cubic AgIn7 (Fm-3m, #225) by r²SCAN → Ag 4d projected DOS at the Fermi level (states/eV per Ag atom) 0.047, In 5s projected DOS at the Fermi level (states/eV per In atom) 0.13, In 5p projected DOS at the Fermi level (states/eV per In atom) 0.29